- HfZr₃GeO₁₀ (No. 160): r²SCAN volume of the unit cell (hexagonal axes, Z = 3) 474.7 Å³
- AuAg₆ (No. 166): GFN1-xTB (tight binding) cell volume (hexagonal axes, 21 atoms) 402.4 Å³